Calculated properties

Ge$_{5}$Se$_{7}$ in C2/m, +1% [100] uniaxial strain | DFT-PBEsol | strain energy per atom: 0.260 meV/atom | uniaxial stress (+ tensile, − compressive): 0.430 GPa
niobium oxide diiodide in C2 | r2SCAN+rVV10 and r2SCAN (remark: signs depend on the cell's orientation) | piezoelectric stress coefficient e$_{14}$: -0.02 C/m2 | piezoelectric stress coefficient e$_{16}$: 0.02 C/m2 | piezoelectric stress coefficient e$_{21}$: -0.03 C/m2 | piezoelectric stress coefficient e$_{22}$: 5.31 C/m2 | piezoelectric stress coefficient e$_{23}$: -0.10 C/m2 | piezoelectric stress coefficient e$_{25}$: 0.02 C/m2
orthorhombic calcium bismuth titanate | DFT-HSE06 | formation energy from the elements: -2.4 eV atom⁻¹
CrZr$_{3}$S$_{8}$ in R-3m, temp. 300 K | r2SCAN+rVV10 | frequency at 50% cumulative lattice thermal conductivity for 100 nm grains: 47 1/cm | frequency at 90% cumulative lattice thermal conductivity for 100 nm grains: 114 1/cm